Computed values

| Crystal | Space group | Functional | T$_{c}$ (μ* = 0.10, no 4f moments) [K] | T$_{c}$ (μ* = 0.16, no 4f moments) [K] |
|---|---|---|---|---|
| HoNi₂Si₂ (holmium nickel silicide) | I4/mmm | DFT (r2SCAN) | 1.3 | 0.26 |